With r²SCAN+rVV10, we obtain for monoclinic Cu2RuS3 (space group C2/m, #12) a ΔEf of -0.22 eV per atom. With r2SCAN meta-GGA, we obtain for the selenium interstitial (Se_i) in alpha-V2C a partial atomic volume of a single added Se atom of 17.0 Å³ and a change in total magnetization of the cell upon insertion of one Se atom of 0.00 μB.